chalcopyrite CdSnAs2 [I-42d] | DFT (PBEsol) | cell volume V: 448.4 Å³ | number of atoms in the cell: 16